Q: What does r²SCAN give for PtCuAl [Fdd2]?
A: The energy above the hull (EAH) is 75 meV atom⁻¹, the cohesive energy per atom is 5.05 eV atom⁻¹, the DOS(E$_F$) is 0.20 per eV per atom, the Sommerfeld parameter γ from the bare DOS at E$_F$ is 1.41 mJ/(mol K²), the ρ is 11.7 g cm⁻³ and the heat of formation with spin-orbit effects included is -0.645 eV atom⁻¹.

Q: What does r²SCAN give for hexagonal Mg$_5$Rh$_2$ [P6$_3$/mmc]?
A: The energy above the hull (EAH) is 8 meV atom⁻¹, the cohesive energy per atom is 3.15 eV atom⁻¹, the DOS(E$_F$) is 0.34 per eV per atom, the Sommerfeld parameter γ from the bare DOS at E$_F$ is 5.67 mJ/(mol K²) and the ρ is 4.29 g cm⁻³.

Q: What does r²SCAN give for cubic BHfN$_3$Zr$_3$ [Pm$\bar{3}$m]?
A: The energy above the hull (EAH) is 46 meV atom⁻¹, the cohesive energy per atom is 7.15 eV atom⁻¹, the DOS(E$_F$) is 0.29 per eV per atom, the Sommerfeld parameter γ from the bare DOS at E$_F$ is 5.44 mJ/(mol K²), the ρ is 8.39 g cm⁻³ and the heat of formation with spin-orbit effects included is -1.646 eV atom⁻¹.

Q: What does r²SCAN give for orthorhombic Ga$_4$HfTi$_3$ [Pmma]?
A: The energy above the hull (EAH) is 88 meV atom⁻¹, the cohesive energy per atom is 4.43 eV atom⁻¹, the DOS(E$_F$) is 0.57 per eV per atom, the Sommerfeld parameter γ from the bare DOS at E$_F$ is 10.80 mJ/(mol K²), the ρ is 7.68 g cm⁻³ and the heat of formation with spin-orbit effects included is -0.458 eV atom⁻¹.

Q: What does r²SCAN give for tetragonal Be$_2$PdZr$_2$ [P4/mbm]?
A: The energy above the hull (EAH) is 0.0 meV atom⁻¹, the cohesive energy per atom is 5.03 eV atom⁻¹, the DOS(E$_F$) is 0.63 per eV per atom, the Sommerfeld parameter γ from the bare DOS at E$_F$ is 7.40 mJ/(mol K²) and the ρ is 6.64 g cm⁻³.

When MgHg (Pm-3m) is measured, the formation enthalpy is -56.3 kJ/mol for MgHg, or -0.292 eV/atom (298 K, Knudsen effusion mass spectrometry).
Task: estimate the r²SCAN result for MgHg [Pm-3m].
Answer: energy above the hull (EAH) 0.0 meV atom⁻¹, cohesive energy per atom 1.31 eV atom⁻¹, DOS(E$_F$) 0.31 per eV per atom, Sommerfeld parameter γ from the bare DOS at E$_F$ 1.46 mJ/(mol K²), ρ 9.09 g cm⁻³ and heat of formation with spin-orbit effects included -0.279 eV atom⁻¹

Task: estimate the r²SCAN result for tetragonal CoSc$_3$Zn$_2$ [P4/mmm].
Answer: energy above the hull (EAH) 2 meV atom⁻¹, cohesive energy per atom 3.68 eV atom⁻¹, DOS(E$_F$) 0.56 per eV per atom, Sommerfeld parameter γ from the bare DOS at E$_F$ 7.98 mJ/(mol K²) and ρ 5.12 g cm⁻³

Q: What does r²SCAN give for Zr9V4S [Cmcm]?
A: The energy above the hull (EAH) is 44 meV atom⁻¹, the cohesive energy per atom is 5.43 eV atom⁻¹, the DOS(E$_F$) is 1.02 per eV per atom, the Sommerfeld parameter γ from the bare DOS at E$_F$ is 33.7 mJ/(mol K²) and the ρ is 6.30 g cm⁻³.

Task: estimate the r²SCAN result for monoclinic AuCuSn$_2$Y$_2$ [Pm].
Answer: energy above the hull (EAH) 9 meV atom⁻¹, cohesive energy per atom 4.49 eV atom⁻¹, DOS(E$_F$) 0.09 per eV per atom, Sommerfeld parameter γ from the bare DOS at E$_F$ 1.32 mJ/(mol K²), ρ 7.87 g cm⁻³ and heat of formation with spin-orbit effects included -0.827 eV atom⁻¹

Q: What does r²SCAN give for YFeRh4Ga2 [P4/mmm]?
A: The energy above the hull (EAH) is 35 meV atom⁻¹, the cohesive energy per atom is 5.21 eV atom⁻¹, the DOS(E$_F$) is 0.36 per eV per atom, the Sommerfeld parameter γ from the bare DOS at E$_F$ is 6.88 mJ/(mol K²) and the ρ is 9.69 g cm⁻³.

Task: estimate the r²SCAN result for hexagonal LaPd$_2$Zn$_3$ [P6/mmm].
Answer: energy above the hull (EAH) 0.0 meV atom⁻¹, cohesive energy per atom 3.40 eV atom⁻¹, DOS(E$_F$) 0.64 per eV per atom, Sommerfeld parameter γ from the bare DOS at E$_F$ 9.06 mJ/(mol K²) and ρ 8.39 g cm⁻³

Task: estimate the r²SCAN+rVV10 result for orthorhombic Pd$_2$Te$_6$V [Pnnm].
Answer: energy above the hull (EAH) 80 meV atom⁻¹, cohesive energy per atom 3.54 eV atom⁻¹, DOS(E$_F$) 0.41 per eV per atom, Sommerfeld parameter γ from the bare DOS at E$_F$ 8.73 mJ/(mol K²), ρ 7.60 g cm⁻³ and heat of formation with spin-orbit effects included -0.332 eV atom⁻¹